DFT results

r2SCAN run on Al3SbV12 [Pmmm] finished: magnetization M = 0.03 μB per atom
r2SCAN+rVV10 run on C12H8B2Br2O2 [P21/c] finished: effective mass of holes in the b direction = 1.9 m0, mh at 11° to [100] = 8.6 m0, hole mass 11° off the ab-plane normal = 25 m0